Calculated properties

rubidium indium iron fluoride RbIn₂FeF₁₀ (Pmma, #51) by PBE+U => cell volume (28 atoms) 423.6 Å³
TiReS₃Te (P3m1, #156) by PBE+D3(BJ) => unit-cell volume 117.9 Å³, number of formula units Z 1, volume per atom 19.65 Å³
Ag-Ga-Al compound AgGa₂Al₉ (P4/mmm, #123) by r²SCAN => unit cell volume 200.9 Å³, number of atoms in the cell 12
Na₄Ag₂Br₃Cl₃ (Amm2, #38) by r²SCAN => unit-cell volume (24 atoms) 567.1 Å³